Simulation summary

At the PET-MAD-S 1.6 (machine-learned potential) level, SnPb4SeTe4 in #44 shows a cell volume of 671.1 Å³ and a number of formula units Z of 2. At the PBEsol level, In3Mo2Sb in #42 shows a unit-cell volume of 497.0 Å³ and a number of atoms in the cell of 24.